Simulation summary

Task: estimate the rev-vdW-DF2 result for Sc2S2Se (space group R-3m).
Answer: unit cell volume (hexagonal axes, 15 atoms) 333.3 Å³

Task: estimate the r2SCAN-L result for Zn2SSe (space group R3m).
Answer: unit cell volume (hexagonal axes) 255.1 Å³ and number of formula units Z 3

Task: estimate the PET-OMat-S (machine-learned potential) result for BaAuAgGe2 (space group F222).
Answer: unit cell volume 471.8 Å³, number of formula units Z 4 and volume per atom 23.59 Å³

Q: What does r2SCAN give for RbAgSiCl6 (space group P312)?
A: The unit cell volume (Z = 1) is 264.3 Å³.

Task: estimate the rVV10 result for C2H8CdI2N4O2 (space group P21/c).
Answer: unit cell volume (Z = 4) 1031 Å³

Task: estimate the r2SCAN+D4 result for InGa3As2Sb2 (space group Amm2).
Answer: unit cell volume 430.5 Å³ and number of atoms in the cell 16

Q: What does HSE03 give for Lu6Al2O (space group Fm-3m)?
A: The unit cell volume (36 atoms) is 816.9 Å³ and the volume per atom is 22.69 Å³.

Task: estimate the PBEsol result for ZrPd2Sb (space group P6_3/mmc).
Answer: unit cell volume (Z = 2) 146.0 Å³